* AuIrBa2N (space group P4/mmm): r2SCAN+rVV10 N 2p orbital occupancy per atom 4.2, N 2p-band center vs. E_F (occupied states) -4.78 eV